Computed values

InAg2Sb [P4/mmm]
functional: AM05
remark: doubtful: it includes the strain energy of another functional's geometry
E_f: 0.17 eV/atom

Ti3V3C2N4 [P3m1]
functional: r2SCAN+SOC
E_f: -1.33 eV/atom

BaCo2Ga3 [Cmcm]
functional: r²SCAN
E_f: -0.31 eV/atom

pyrite-type PbO2 [Pa-3]
functional: WC
E_f: -0.89 eV/atom
measured: PbO2 (plattnerite, P42/mnm): formation enthalpy = -277.4 kJ/mol (298.15 K)

LiAlSi2N4 [Pc]
functional: r²SCAN
E_f: -1.40 eV/atom

HfZrGe2O8 [I-4m2]
functional: r2SCAN+D3(BJ)-ATM
E_f: -2.82 eV/atom

K5GaO4 [Pmmn]
functional: r²SCAN
E_f: -1.57 eV/atom

La3Sb2Te [P63/mmc]
functional: PET-MAD-S 1.6 (machine-learned potential)
E_f: -1.66 eV/atom

YTl2BiSe2S2 [P2/m]
functional: r²SCAN
E_f: -1.10 eV/atom

ZnSnxSi1−xAs2 (x = 0.625) [I-42d], chemically disordered alloy
functional: r2SCAN+rVV10
E_f: -0.24 eV/atom

Zn6HgS6Se [R3m]
functional: r²SCAN
E_f: -0.85 eV/atom

Ba3Zn2P4 [C2/m]
functional: PET-MAD-S 1.6 (machine-learned potential)
E_f: -1.05 eV/atom

AsSb [P63mc]
functional: r2SCAN+D3(BJ)
E_f: 0.22 eV/atom

Y3Mg3Pd2Au [P-62m]
functional: r²SCAN
E_f: -0.70 eV/atom

MgCdTeSe [Cm], 4 + 4 superlattice
functional: HSE06
remark: doubtful: it includes the strain energy of another functional's geometry
E_f: -0.80 eV/atom

Li6NI3 [I4/m]
functional: r²SCAN
E_f: -1.02 eV/atom

TlPmMo2O8 [P4/nnc]
functional: r²SCAN
E_f: -2.44 eV/atom

Ni19Ge12 [C2]
functional: r²SCAN
E_f: -0.27 eV/atom

Dy4AsS3 [Pm-3m]
functional: r²SCAN
E_f: -2.19 eV/atom

BaIn2Te2S2 [Cccm]
functional: r²SCAN
E_f: -1.12 eV/atom

cubic calcium titanium trioxide [Pm-3m]
functional: MS2
E_f: -3.22 eV/atom
measured: CaTiO3 (Pnma): formation enthalpy = -1660.6 kJ/mol (298 K)

GeAsF5 [P1]
functional: SCAN
remark: doubtful: it includes the strain energy of another functional's geometry
E_f: -2.19 eV/atom

Ag3B2 [P-1]
functional: r²SCAN
E_f: 0.10 eV/atom

SnGe3SSe3 [R3m]
functional: LDA
remark: doubtful: it includes the strain energy of another functional's geometry
E_f: -0.31 eV/atom